Simulation summary

compound  symmetry  functional  result
Na₄Ge₂Se  Fd3̄m  r2SCAN  cell volume V (Z = 16) 3021 Å³
Be₇Cd₈SnGe₁₆P₃₂  I4̄  r2SCANh  volume of the unit cell (Z = 2) 2587 Å³; volume per atom 20.21 Å³
Cs₃NaRe₆(CN)₆Se₈  Pmn2₁  r2SCAN  conventional cell volume 1421 Å³; number of formula units Z 2
Ga3Sb2As  Imm2  PET-OMat-S (machine-learned potential)  unit cell volume (12 atoms) 333.9 Å³
ErCuSb₂  P4/nmm  r2SCAN+rVV10  cell volume V (Z = 2) 175.8 Å³
In₃Ga₂P₃As₂  Cm  PET-MAD-S 1.6 (machine-learned potential)  cell volume V 491.7 Å³; number of formula units Z 2; volume per atom 24.59 Å³
Sb₇As  R3m  PBE  cell volume (hexagonal axes, Z = 3) 743.1 Å³
HfSnS₄  Imma  PBE  cell volume V (Z = 4) 577.6 Å³; volume per atom 24.07 Å³